First-principles data

DFT-r2SCAN run on orthorhombic YTi2Pt2In3 (Amm2) finished: mean Y Bader volume = 14.4 Å3, mean Ti Bader volume = 11.4 Å3, mean Pt Bader volume = 25.1 Å3, mean In Bader volume = 23.7 Å3
DFT-r2SCAN run on hexagonal Pr2Zn6Ge3 (P-62m) finished: mean Pr Bader volume = 21.3 Å3, mean Zn Bader volume = 16.0 Å3, mean Ge Bader volume = 22.6 Å3
r2SCAN+rVV10 run on orthorhombic Ba2AuGaTe5 (Cmc21) finished: mean Ba Bader volume = 28.4 Å3, mean Au Bader volume = 27.0 Å3, mean Ga Bader volume = 17.7 Å3, mean Te Bader volume = 40.5 Å3
DFT-r2SCAN run on monoclinic Zr2Ti2Zn (C2/c) finished: mean Zr Bader volume = 20.3 Å3, mean Ti Bader volume = 16.0 Å3, mean Zn Bader volume = 21.9 Å3
DFT-r2SCAN run on MgZnPbAs2 (P3m1) finished: mean Mg Bader volume = 6.6 Å3, mean Zn Bader volume = 17.1 Å3, mean Pb Bader volume = 26.1 Å3, mean As Bader volume = 33.3 Å3
DFT-r2SCAN run on cubic K3Hg4F12 (Im-3) finished: mean K Bader volume = 19.7 Å3, mean Hg Bader volume = 17.7 Å3, mean F Bader volume = 15.7 Å3
DFT-r2SCAN run on monoclinic AgGe2O2(AsO4) (C2/c) finished: mean Ag Bader volume = 16.9 Å3, mean Ge Bader volume = 7.9 Å3, mean As Bader volume = 15.1 Å3, mean O Bader volume = 14.3 Å3
DFT-r2SCAN run on Cu4Ag3Au2 (C2/m) finished: mean Cu Bader volume = 11.9 Å3, mean Ag Bader volume = 15.8 Å3, mean Au Bader volume = 19.1 Å3
r2SCAN+rVV10 run on BaAgAsSe3 (C2/m) finished: mean Ag Bader volume = 22.2 Å3, mean Ba Bader volume = 28.1 Å3, mean As Bader volume = 22.3 Å3, mean Se Bader volume = 31.6 Å3
DFT-r2SCAN run on rhombohedral Mn4Cr3Se8 (R-3m) finished: mean Mn Bader volume = 13.9 Å3, mean Cr Bader volume = 11.3 Å3, mean Se Bader volume = 28.6 Å3
DFT-r2SCAN run on monoclinic Ba3RhC4 (C2/m) finished: mean Ba Bader volume = 27.1 Å3, mean Rh Bader volume = 25.4 Å3, mean C Bader volume = 16.9 Å3
r2SCAN+rVV10 run on Ag3Te2Se4 (C2/m) finished: mean Ag Bader volume = 19.4 Å3, mean Te Bader volume = 31.3 Å3, mean Se Bader volume = 26.0 Å3
DFT-r2SCAN run on Y3MnGa3Ge2 (P-62m) finished: mean Y Bader volume = 16.0 Å3, mean Mn Bader volume = 16.7 Å3, mean Ga Bader volume = 20.3 Å3, mean Ge Bader volume = 26.1 Å3
DFT-r2SCAN run on Sc4MnGa3 (R-3m) finished: mean Sc Bader volume = 12.4 Å3, mean Mn Bader volume = 22.3 Å3, mean Ga Bader volume = 26.4 Å3
DFT-r2SCAN run on LaCoIr2Ga4 (R-3m) finished: mean La Bader volume = 23.1 Å3, mean Co Bader volume = 11.4 Å3, mean Ir Bader volume = 22.7 Å3, mean Ga Bader volume = 14.0 Å3
DFT-r2SCAN run on monoclinic BaSc(BO3)2 (C2/c) finished: mean Ba Bader volume = 24.5 Å3, mean Sc Bader volume = 8.5 Å3, mean B Bader volume = 1.6 Å3, mean O Bader volume = 16.2 Å3
DFT-r2SCAN run on monoclinic Pd4Au3 (C2/m) finished: mean Pd Bader volume = 15.7 Å3, mean Au Bader volume = 17.3 Å3
r2SCAN+rVV10 run on monoclinic Sc2BrCl2 (C2/m) finished: mean Sc Bader volume = 15.6 Å3, mean Br Bader volume = 33.7 Å3, mean Cl Bader volume = 30.3 Å3
r2SCAN+rVV10 run on triclinic BaAg2SnTe3Se (P1) finished: mean Ag Bader volume = 23.4 Å3, mean Ba Bader volume = 29.0 Å3, mean Sn Bader volume = 22.7 Å3, mean Te Bader volume = 41.1 Å3, mean Se Bader volume = 33.7 Å3
DFT-r2SCAN run on monoclinic CsP2AtO8 (C2/m) finished: mean Cs Bader volume = 37.3 Å3, mean P Bader volume = 3.0 Å3, mean At Bader volume = 13.9 Å3, mean O Bader volume = 17.0 Å3
DFT-r2SCAN run on monoclinic LaMoO4F (P21/c) finished: mean La Bader volume = 18.0 Å3, mean Mo Bader volume = 10.6 Å3, mean O Bader volume = 16.7 Å3, mean F Bader volume = 15.6 Å3
r2SCAN+rVV10 run on C5H8N4O4 (Cc) finished: mean C Bader volume = 5.5 Å3, mean H Bader volume = 3.4 Å3, mean O Bader volume = 17.2 Å3, mean N Bader volume = 15.5 Å3
DFT-r2SCAN run on rhombohedral Ba8W3Re2O24 (R-3m) finished: mean Ba Bader volume = 22.3 Å3, mean W Bader volume = 9.1 Å3, mean Re Bader volume = 8.7 Å3, mean O Bader volume = 13.4 Å3
DFT-r2SCAN run on trigonal Cs2Sb2B2O7 (P-3m1) finished: mean Cs Bader volume = 34.7 Å3, mean Sb Bader volume = 20.3 Å3, mean B Bader volume = 1.2 Å3, mean O Bader volume = 14.7 Å3
DFT-r2SCAN run on tetragonal SrCoAl6 (P4/mmm) finished: mean Sr Bader volume = 18.9 Å3, mean Co Bader volume = 29.2 Å3, mean Al Bader volume = 17.2 Å3
DFT-r2SCAN run on monoclinic Rh2ZnAl8 (C2/m) finished: mean Rh Bader volume = 33.0 Å3, mean Zn Bader volume = 19.9 Å3
DFT-r2SCAN run on monoclinic Nb2V3As2 (C2/m) finished: mean Nb Bader volume = 16.5 Å3, mean V Bader volume = 11.7 Å3, mean As Bader volume = 19.3 Å3
r2SCAN+rVV10 run on orthorhombic TeI3Br (Pmn21) finished: mean Te Bader volume = 27.6 Å3, mean I Bader volume = 43.3 Å3, mean Br Bader volume = 40.8 Å3
DFT-r2SCAN run on tetragonal BaPbF4 (P4/mmm) finished: mean Ba Bader volume = 23.8 Å3, mean Pb Bader volume = 21.4 Å3, mean F Bader volume = 15.8 Å3
r2SCAN+rVV10 run on monoclinic (N2H6)(H2PO4)2 (P21/c) finished: mean N Bader volume = 11.8 Å3, mean H Bader volume = 1.7 Å3, mean P Bader volume = 2.9 Å3, mean O Bader volume = 16.7 Å3
DFT-r2SCAN run on hexagonal Zr5InSb3 (P63/mcm) finished: mean Zr Bader volume = 16.9 Å3, mean In Bader volume = 23.6 Å3, mean Sb Bader volume = 29.8 Å3
r2SCAN+U run on monoclinic SrZnCo2F8 (P2/m) finished: mean Sr Bader volume = 16.3 Å3, mean Zn Bader volume = 8.7 Å3, mean Co Bader volume = 9.9 Å3, mean F Bader volume = 14.3 Å3